First-principles data

Sr3Ga3Ge2TaO14 [P321], biaxial ε_∥ = +2%, (0001) plane | MACE-MPA-0 (machine-learned potential) | cell volume per atom: 14.5 Å3/atom